DFT results

Formula, Functional, Shortest distance across [Å], Interface dipole [eV]
"Pm-3m HfIr3(100) on F-43m ZnS(100), fit 2", r2SCAN+rVV10, 2.40, -1.51